Computed values

Calculations on SrAl2O4 in I-4 with r2SCAN yield a bulk modulus of 75 GPa.